DFT results

V3Fe (space group Pm-3n) was studied in BEEF-vdW, where its cell volume V (Z = 2) equals 100.6 Å³. HfRuN (space group P4/nmm) was studied in WC, where its cell volume V equals 74.34 Å³ and its number of atoms in the cell equals 6. Within r2SCAN+rVV10, trigonal ScTeI (space group P3m1, no. 156) is found to have a cell volume V of 99.81 Å³ and a number of atoms in the cell of 3. Within DFT-r2SCAN, tetragonal KPt2Si2 (space group I4/mmm, no. 139) is found to have a cell volume V of 194.2 Å³ and a number of atoms in the cell of 10. Within DFT-r2SCAN, YAu3Zn2 (space group P-3m1) is found to have a cell volume V of 111.1 Å³, a number of atoms in the cell of 6 and a volume per atom of 18.52 Å³. Within optB88-vdW, L12 TaIr3 is found to have a cell volume V (4 atoms) of 60.35 Å³. Within DFT-PBE, orthorhombic Al4As3Sb (space group Amm2, no. 38) is found to have a cell volume V of 402.2 Å³ and a number of formula units Z of 2. montroydite (HgO) (space group Pnma, no. 62) was studied in r2SCAN+D3(BJ), where its cell volume V (8 atoms) equals 129.8 Å³ and its volume per atom equals 16.23 Å³.